Calculated properties

When AmEuO$_{6}$VZr [Cm] is calculated with DFT-HSE06, the largest magnitude of the magnetisation integrated over one Eu-centred atomic sphere is 6.70 Bohr magnetons, the largest magnitude of the magnetisation integrated over one Am-centred atomic sphere is 5.56 Bohr magnetons and the largest magnitude of the magnetisation integrated over one V-centred atomic sphere is 1.52 Bohr magnetons.
We ran DFT-HSE06 on AlO$_{12}$Rb$_{2}$Te$_{3}$ [R$\bar{3}$m] and found that its largest magnitude of the magnetisation integrated over one O-centred atomic sphere is 0.15 Bohr magnetons.